{"compound": "MgTlI3", "space_group": "#221", "method": "DFT (r2SCAN)", "volume of the unit cell [Å³]": 191.7, "number of formula units Z": 1, "volume per atom [Å³]": 38.34}
{"compound": "Al3Sc2Si", "space_group": "#51", "method": "DFT (r2SCAN)", "volume of the unit cell [Å³]": 217.2, "number of atoms in the cell": 12}
{"compound": "ZnCd3Te4", "space_group": "#121", "method": "DFT (r2SCAN)", "volume of the unit cell [Å³]": 534.9, "number of formula units Z": 2}
{"compound": "Mg2Ti3O8", "space_group": "P63mc", "method": "hybrid DFT (HSE06)", "volume of the unit cell [Å³]": 282.1, "number of atoms in the cell": 26}
{"compound": "WNd2O6", "space_group": "#13", "method": "r²SCAN+U", "volume of the unit cell [Å³]": 492.5, "number of formula units Z": 4}
{"compound": "RhLiSe2", "space_group": "#160", "method": "hybrid DFT (HSE06)", "volume of the unit cell (hexagonal axes) [Å³]": 234.8, "number of atoms in the cell": 12}
{"compound": "marcasite-type FeSe2", "space_group": "#58", "method": "DFT (PBEsol)", "remark": "doubtful", "volume of the unit cell (Z = 2) [Å³]": 95.53}
{"compound": "CdCaBaAs2", "space_group": "#36", "method": "hybrid DFT (HSE06)", "volume of the unit cell [Å³]": 570.8, "number of formula units Z": 4}
{"compound": "ZnCs2Ge3Se8", "space_group": "#19", "method": "HSEsol", "volume of the unit cell [Å³]": 1712, "number of formula units Z": 4, "volume per atom [Å³]": 30.58}
{"compound": "LaBaNS", "space_group": "#29", "method": "MACE-MPA-0 (machine-learned potential)", "volume of the unit cell (16 atoms) [Å³]": 456.8}
{"compound": "CoNiO2", "space_group": "#166", "method": "r²SCAN+U", "volume of the unit cell (hexagonal axes) [Å³]": 112.8, "number of atoms in the cell": 12}
{"compound": "VCs2Cl4F2", "space_group": "#12", "method": "r²SCAN+rVV10", "volume of the unit cell (Z = 2) [Å³]": 492.8}
{"compound": "ZnIn2Se4", "space_group": "Aem2", "method": "DFT (PBEsol)", "volume of the unit cell [Å³]": 741.7, "number of atoms in the cell": 28}
{"compound": "YScO3", "space_group": "Pnma", "method": "DFT (PBEsol)", "volume of the unit cell [Å³]": 241.8, "number of formula units Z": 4}
{"compound": "Y4TeSe3At4", "space_group": "#8", "method": "rVV10", "volume of the unit cell [Å³]": 871.3, "number of atoms in the cell": 24, "volume per atom [Å³]": 36.30}
{"compound": "Zn2MgO3", "space_group": "#71", "method": "r²SCAN+rVV10", "volume of the unit cell (Z = 2) [Å³]": 114.0}
{"compound": "Au3Ir10Ni5", "space_group": "#123", "method": "DFT (r2SCAN)", "volume of the unit cell (Z = 1) [Å³]": 247.9}
{"compound": "IrRu", "space_group": "#187", "method": "SCAN", "volume of the unit cell [Å³]": 27.12, "number of atoms in the cell": 2}
{"compound": "AlCuNi2", "space_group": "#123", "method": "EAM (force field)", "remark": "doubtful: it relaxed to a cell whose proportions differ from the given one's by over 8%", "volume of the unit cell [Å³]": 49.84, "number of atoms in the cell": 4}
{"compound": "Li7O2Br2Cl", "space_group": "#139", "method": "DFT (r2SCAN)", "volume of the unit cell [Å³]": 324.7, "number of formula units Z": 2, "volume per atom [Å³]": 13.53}
{"compound": "Sn8PtZn3", "space_group": "#221", "method": "vdW-DF3-opt1", "volume of the unit cell (Z = 1) [Å³]": 286.7}
{"compound": "Si3Ge", "space_group": "#115", "method": "DFT-LDA", "volume of the unit cell [Å³]": 80.25, "number of formula units Z": 1}
{"compound": "Ta2SrO6", "space_group": "#12", "method": "OFR2", "volume of the unit cell (Z = 2) [Å³]": 262.8}
{"compound": "calcite-type BaCO3", "method": "DFT (r2SCAN)", "volume of the unit cell (hexagonal axes, 30 atoms) [Å³]": 511.5}